Calculated properties

ilmenite CdSnO3 (space group R-3) | DFT-PBEsol | lowest Γ-point phonon frequency excluding acoustic modes (imaginary reported as negative): 104.2 cm^-1 | average linear thermal expansion coefficient at 300 K: 7.428 ppm/K | Grüneisen parameter at 300 K: 1.219 | heat capacity at constant pressure (300 K): 100.85 J/(mol K) | S(298.15 K): 110.80 J/(mol K)
Ba2ScTiO6 (space group Fm-3m) | DFT-PBEsol | lowest Γ-point phonon frequency excluding acoustic modes (imaginary reported as negative): 116.2 cm^-1 | average linear thermal expansion coefficient at 300 K: 9.606 ppm/K | Grüneisen parameter at 300 K: 1.637 | heat capacity at constant pressure (300 K): 217.9 J/(mol K) | S(298.15 K): 241.6 J/(mol K)
HfZrB4 (space group Pmmm) | DFT-PBEsol | lowest Γ-point phonon frequency excluding acoustic modes (imaginary reported as negative): 200.3 cm^-1 | average linear thermal expansion coefficient at 300 K: 4.654 ppm/K | Grüneisen parameter at 300 K: 1.343 | heat capacity at constant pressure (300 K): 96.42 J/(mol K) | S(298.15 K): 76.62 J/(mol K)
MgAgAs-type LuNiSb, at 4 GPa | DFT-PBEsol | lowest Γ-point phonon frequency excluding acoustic modes (imaginary reported as negative): 170.8 cm^-1 | average linear thermal expansion coefficient at 300 K: 8.723 ppm/K | Grüneisen parameter at 300 K: 1.582 | heat capacity at constant pressure (300 K): 72.06 J/(mol K) | S(298.15 K): 103.08 J/(mol K)